First-principles data

Compound; Symmetry; Case; Functional; Remark; Result
Y3Ni2Ge4; C2/m; -; r2SCAN meta-GGA; -; "C11 158 GPa; C12 71.7 GPa; C13 57.8 GPa; C22 189 GPa; C23 77.4 GPa; C33 166 GPa"
CuAg4Cl5; R3m, no. 160; (0001) in-plane biaxial strain of +0.8%; GGA-PBEsol; -; "strain energy 0.099 meV/atom; average in-plane stress (tensile positive) 0.160 GPa"
K4N2Br3; C2/c; -; r2SCAN+rVV10; -; separation of the two highest valence bands in the VBM spin channel 0.00 eV
MgHg4S5; I-4m2; (001) surface, ending in half a plane of Hg over S, Hg, S, Hg, S and Hg, from the bulk band edges; HSE06 hybrid DFT; -; valence band maximum below the vacuum level 5.96 eV
NiCa2N2; C2/m, no. 12; -; GGA-PBEsol; -; mean distance between the nickel site and the 3 closest atoms 1.851 Å
4H-carborundum; -; chromium substituting for carbon (Cr_C), lattice site 2a (0 0 0.19), growth environment most favourable for its incorporation; r2SCAN with HSE06 band edges; further charges may be stable; formation energy (EF = Eg/2) 6.23 eV
Li2MnBr5; Cm; -; r2SCAN+U+rVV10; -; net magnetic moment μ 0.00 μB/atom
NbAs(103)/WS2(0001) junction; -; -; r2SCAN+rVV10; this method failed a lab check: work of separation; work of interfacial separation 0.34 J/m²